Calculated properties

orthorhombic copper germanium telluride (Cu2GeTe3) (No. 62), (0 1 0) slab
functional: r2SCAN
surface energy γ: 0.19 J/m²

orthorhombic Ni8ZnSi2 (No. 71), (0 1 0) slab, no spin
functional: r2SCAN
surface energy γ: 2.33 J/m²

PdPbF6 (R-3m), (11-20) surface, 3.7 Å film
functional: PET-MAD-S 1.6 (machine-learned potential)
surface energy γ: 0.28 J/m²

TiTa2Co9 (P-3m1), (20-21) surface
functional: r2SCAN
surface energy γ: 2.52 J/m²

tetragonal SrAg2Zn2 (No. 129), (1 0 0) slab, 8.9 Å film
functional: optB88-vdW
remark: doubtful: it includes the strain energy of another functional's geometry
surface energy γ: 0.82 J/m²

L-Mg2NF, (0 0 1) slab, 7.5 Å film
functional: WC
remark: doubtful: it includes the strain energy of another functional's geometry
surface energy γ: 0.90 J/m²

monoclinic bismuth orthoniobate (BiNbO4) (No. 15), (1 0 0) slab, terminated by a half-occupied layer of Bi, with O beneath
functional: r2SCAN
surface energy γ: 0.76 J/m²

tetragonal La5IrSe4 (No. 139), (0 0 1) slab
functional: r2SCAN
surface energy γ: 0.45 J/m²

monoclinic K2TaMo5Te6 (No. 6), (0 0 1) slab
functional: r2SCAN
surface energy γ: 0.16 J/m²

rock-salt lanthanum monoantimonide (No. 225), (1 0 0) slab, LaSb-terminated, with LaSb beneath
functional: r2SCAN+rVV10
surface energy γ: 0.68 J/m²

monoclinic Mg2CdSe3 (No. 9), (1 3 -3) slab
functional: r2SCAN+rVV10
surface energy γ: 0.58 J/m²

orthorhombic permanganate of potash (KMnO4) (No. 62), (2 1 0) slab, O-terminated, with O and KMnO2 beneath
functional: r2SCAN
surface energy γ: 0.15 J/m²